* Cl$_{4}$V (P-1): r2SCAN+U+rVV10 conduction-band effective mass 9.60 m_e
* CuLiN$_{2}$Sr$_{2}$ (P4$_{2}$/mnm): r²SCAN conduction-band effective mass 0.54 m_e
* CuGeO$_{6}$Te (C2/c): r²SCAN conduction-band effective mass 11.00 m_e
* In2GeS4 (Pnma): r²SCAN conduction-band effective mass 0.30 m_e
* Br$_{5}$Rb$_{2}$STa (I4mm): r2SCAN+rVV10 conduction-band effective mass 1.40 m_e
* O$_{13}$Pb$_{4}$Sn$_{3}$W (R3m): r²SCAN conduction-band effective mass 0.35 m_e
* C$_{2}$MgO$_{6}$Sn (R-3): r²SCAN conduction-band effective mass 1.50 m_e
* Cl$_{3}$FPo (C2/m): r2SCAN+rVV10 conduction-band effective mass 1.20 m_e
* C$_{7}$H$_{4}$N$_{3}$OTl (P2$_{1}$/c): r2SCAN+rVV10 conduction-band effective mass 3.30 m_e
* CuMgRbTe$_{2}$ (I-4m2): GGA-PBEsol conduction-band effective mass 0.16 m_e
* Ba2SrZr2TiO9 (P-3m1): mTASK conduction-band effective mass 0.73 m_e
* Al$_{3}$As$_{6}$Ga$_{2}$In (P3m1), -0.8% [11-20] uniaxial strain: r2SCAN+D3(BJ) conduction-band effective mass 0.16 m_e
* AgInP$_{2}$S$_{5}$Se (P1): HSE06+D3 conduction-band effective mass 0.33 m_e
* BrCd$_{2}$Cl$_{3}$ (Pm): r2SCAN+rVV10 conduction-band effective mass 0.36 m_e
* Ba$_{2}$IKO$_{6}$ (R-3): GGA-PBEsol conduction-band effective mass 0.62 m_e
* BiRhTh (F-43m): r2SCAN+rVV10 conduction-band effective mass 0.28 m_e
* BrCs$_{4}$F$_{3}$ (Pmmm): rMS-RPBEl conduction-band effective mass 0.45 m_e
* Na2CuAsS4 (I-42m): HSEsol conduction-band effective mass 0.54 m_e
* Ca5Nb4O15 (P-3m1): r²SCAN conduction-band effective mass 1.50 m_e
* BrCl$_{4}$GaSn (C2/m): r2SCAN+rVV10 conduction-band effective mass 0.86 m_e
* As$_{2}$Rb$_{4}$Zn (R-3m): GGA-PBEsol conduction-band effective mass 0.23 m_e
* C$_{2}$H$_{8}$Cl$_{6}$CuNZr (P2$_{1}$/c): r2SCAN+rVV10 conduction-band effective mass 11.00 m_e
* AmCl$_{3}$ (P6$_{3}$/m): r²SCAN conduction-band effective mass 39.00 m_e
* Sb$_{4}$Th$_{3}$ (I-43d): r2SCAN+rVV10 conduction-band effective mass 0.31 m_e
* K$_{4}$(CO$_{3}$)$_{2}$·3H$_{2}$O (C2/c): r2SCAN+rVV10 conduction-band effective mass 0.66 m_e
* Ba2LaBiO6 (C2/m): r²SCAN conduction-band effective mass 0.50 m_e
* NiFe2Ti3(PO4)6 (P1): r2SCAN+U conduction-band effective mass 25.00 m_e
* scheelite-type O$_{4}$VY, -1.5% [001] uniaxial strain: r²SCAN (remark: doubtful) conduction-band effective mass 3.22 m_e
* scheelite-type NaIO4 (I41/a): r²SCAN conduction-band effective mass 0.59 m_e
* IrPTe (P213): GGA-PBEsol conduction-band effective mass 0.57 m_e
* Sr4SbBiO (I4mm): vdW-DF-cx conduction-band effective mass 0.21 m_e
* Cd$_{3}$Hg$_{2}$Te$_{5}$ (Imm2): r²SCAN conduction-band effective mass 0.04 m_e